{"formula": "rhombohedral AlCdAsS", "sg": "R3m, no. 160", "xc": "SOGGA11-X", "unit-cell volume (hexagonal axes) [Å³]": 289.8, "number of atoms in the cell": 12, "volume per atom [Å³]": 24.15}
{"formula": "monoclinic MoTaN₂", "sg": "P2, no. 3", "xc": "r²SCAN", "unit-cell volume (4 atoms) [Å³]": 41.74, "volume per atom [Å³]": 10.43}
{"formula": "Heusler Mn2VAl", "sg": "Fm-3m", "xc": "GGA-PBEsol", "remark": "doubtful", "unit-cell volume (Z = 4) [Å³]": 191.0}
{"formula": "monoclinic Y₈C₂SeS₃", "sg": "C2/m, no. 12", "xc": "r²SCAN", "unit-cell volume [Å³]": 650.5, "number of formula units Z": 2}